Computed values

formula & space group & theory & result \\
\hline
barium nickel tungstate & No. 225 & PBE+U & unit cell volume 546.4 Å³; number of atoms in the cell 40; volume per atom 13.66 Å³ \\
SCOC & No. 139 & r²SCAN+rVV10 & cell volume (Z = 2) 242.6 Å³ \\
ordered AlSb$_{0.25}$As$_{0.75}$ & No. 215 & LDA & unit cell volume (8 atoms) 190.1 Å³; volume per atom 23.77 Å³ \\
La3NiBi & R-3m & MACE-MPA-0 (machine-learned potential) & conventional cell volume (hexagonal axes) 467.0 Å³; number of atoms in the cell 15 \\
intermetallic Lu$_{3}$In & No. 194 & r2SCAN & unit cell volume (8 atoms) 211.0 Å³ \\
monoclinic TiMoW4PtAl & Pm & r2SCAN & unit cell volume 124.2 Å³; number of formula units Z 1 \\
Ba$_{2}$Ge$_{2}$Bi & No. 14 & r2SCAN & conventional cell volume (40 atoms) 1494 Å³ \\
rhombohedral potassium metaniobate & No. 160 & r2SCAN & volume of the conventional unit cell (hexagonal axes) 195.2 Å³; number of atoms in the cell 15; volume per atom 13.01 Å³ \\